GaIn₃As₃P at a strain of −1.2%
functional: DFT (PBEsol)
excess energy over the binary phases: 33.9 meV atom⁻¹